DFT results

Q: What does PET-MAD-S 1.6 (machine-learned potential) give for CsSiH (space group P2₁/m, monoclinic)?
A: The unit-cell volume is 162.4 Å³ and the number of formula units Z is 2.

Task: estimate the HSE06 hybrid DFT result for Sr₅Se₄Te (space group Immm, orthorhombic).
Answer: unit-cell volume 643.3 Å³, number of formula units Z 2 and volume per atom 32.16 Å³